First-principles data

With r2SCAN, we obtain for orthorhombic PaNiPt₂ intermetallic [Pnma] (no spin) a mass density of 16.69 g/cm3, an E_coh of 6.46 eV/atom and a D(EF) of 0.70 per eV per atom. With PBE+U, we obtain for monoclinic strontium calcium iron oxide (SrCaFe₂O₅) [C2] a mass density of 4.41 g/cm3.